Computed values

With r2SCAN, we obtain for Bi₅Cu₄S₁₀ (bismuth copper sulfide) [C2/m, monoclinic] a density of electronic states at εF of 0.38 per eV per atom. Calculations on SrMg₄Ir intermetallic [Pmma, orthorhombic] with r2SCAN yield a density of electronic states at εF of 0.48 per eV per atom. Calculations on TiNb₅Mo₆ intermetallic [Immm, orthorhombic] with r2SCAN yield a density of electronic states at εF of 0.75 per eV per atom. With r2SCAN, we obtain for Cs2KZnF6 [Fm-3m] a density of electronic states at εF of 0.82 per eV per atom. Calculations on MgMnAu₄ intermetallic [P4/mmm, tetragonal] with r2SCAN yield a density of electronic states at εF of 0.31 per eV per atom. Calculations on Au₅InSb (gold indium antimonide) [P4/mmm, tetragonal] with r2SCAN yield a density of electronic states at εF of 0.32 per eV per atom. Calculations on BaSrAu4 [P6/mmm] with r2SCAN yield a density of electronic states at εF of 0.31 per eV per atom. Calculations on TiNbVSn intermetallic [F-43m, cubic] with r2SCAN yield a density of electronic states at εF of 0.076 per eV per atom. With r2SCAN, we obtain for Ru₃Ir₅ intermetallic [Pmm2, orthorhombic] a density of electronic states at εF of 0.93 per eV per atom. Calculations on Gd2Pt [Pnma] with r2SCAN yield a density of electronic states at εF of 0.85 per eV per atom. Calculations on Ba₂In₁₅Sn₂ intermetallic [R-3m, rhombohedral] with r2SCAN yield a density of electronic states at εF of 0.43 per eV per atom. Calculations on Cs₂MnU₂Te₆ (cesium manganese uranium telluride) [C2/m, monoclinic] with r²SCAN+rVV10 yield a density of electronic states at εF of 0.18 per eV per atom. Calculations on Hf₄W₂C₃P₃ [C2/c, monoclinic] with r2SCAN yield a density of electronic states at εF of 0.25 per eV per atom. With r2SCAN, we obtain for Ca₂Pt₂Si₃ (calcium platinum silicide) [Cmcm, orthorhombic] a density of electronic states at εF of 0.26 per eV per atom. Calculations on Ni₅GaP₂ (nickel gallium phosphide) [Immm, orthorhombic] with r2SCAN yield a density of electronic states at εF of 0.55 per eV per atom. With r2SCAN, we obtain for Ta₅W₄Au intermetallic [P4/mmm, tetragonal] a density of electronic states at εF of 0.87 per eV per atom. Calculations on Y₂ScPdO (yttrium scandium palladium oxide) [P4/mmm, tetragonal] with r2SCAN yield a density of electronic states at εF of 0.57 per eV per atom. Calculations on LaMg₂Ni₂ intermetallic [I4/mmm, tetragonal] with r2SCAN yield a density of electronic states at εF of 0.59 per eV per atom. Calculations on NbFeIrPt intermetallic [I-4m2, tetragonal] with r2SCAN yield a density of electronic states at εF of 0.51 per eV per atom. Calculations on Gd₂CoSn₄ intermetallic [Amm2, orthorhombic] with r2SCAN yield a density of electronic states at εF of 0.45 per eV per atom. With r2SCAN, we obtain for TaWIr₂ intermetallic [Pmma, orthorhombic] a density of electronic states at εF of 0.58 per eV per atom. Calculations on Hf3Fe5P4 [Pm] with r2SCAN yield a density of electronic states at εF of 0.41 per eV per atom. With r²SCAN+rVV10, we obtain for Ta₂VTe₆ (tantalum vanadium telluride) [C2/m, monoclinic] a density of electronic states at εF of 0.26 per eV per atom. With r2SCAN, we obtain for YAl intermetallic [Pbcm, orthorhombic] a density of electronic states at εF of 0.58 per eV per atom.